| formula | symmetry | case | theory | surface electron affinity χ [eV] |
|---|---|---|---|---|
| Al3B2P4As | Cm | (010) surface, 5.3 Å film | r2SCAN+D3(BJ) | 5.2 |
| (110)-oriented HfV2O6 surface | C2/m, #12 | 6.5 Å thick film | r²SCAN | 4.6 |
| (100)-oriented potassium dimolybdate surface | P-1, #2 | O-terminated, with O and O beneath, from the bulk band edges | HSE | 3.4 |
| (110)-oriented Ba3SrTi4O12 surface | I4mm, #107 | terminated by half a plane of O, with BaSrTi2O2 beneath, from the bulk band edges | r²SCAN | 3.9 |